At the DFT-r2SCAN level, tetragonal GaMoRh2 (space group P4/mmm) shows an interband ε_2 at 3 eV of 23 and an interband ε_2 at 5 eV of 9.3.
According to DFT-r2SCAN, CdHfN2 (space group P3m1) has a mean atomic volume of 13.6 Å^3/atom.
At the r2SCAN+rVV10 level, La8Bi5Te (space group I-4) shows a magnetic polarization J of 0.089 T and a spin polarisation at the Fermi level of -28 %.
At the PET-MAD-S 1.6 (machine-learned potential) level, rhombohedral ordered ZnGa0.5Al1.5O4 (space group R-3m) shows a mean atomic volume of 9.6 Å^3/atom.